DFT results

| crystal | symmetry | functional | result |
|---|---|---|---|
| C15H9Cl2NO3 | No. 2 | r2SCAN+rVV10 | EFG V_zz (N) -2.45 ×10²¹ V/m²; asymmetry parameter of the electric field gradient at N 0.06; magnitude of C_Q(N) 1.21 MHz; highest pure quadrupole resonance frequency of nitrogen 0.928 MHz |
| TiV2Ir intermetallic | No. 131 | DFT (r2SCAN) | EFG V_zz (Ti) 5.72 ×10²¹ V/m²; asymmetry parameter of the electric field gradient at Ti 0.00; magnitude of C_Q(Ti) 34.1 MHz; highest pure quadrupole resonance frequency of titanium 7.32 MHz; EFG V_zz (V) -1.59 ×10²¹ V/m² |